First-principles data

| Formula | Space group | Case | Functional | Strain perpendicular to the (11-20) plane [%] |
|---|---|---|---|---|
| hexagonal WC | P-6m2 | -3% biaxial strain in the (11-20) plane | DFT-r2SCAN | 1.939 |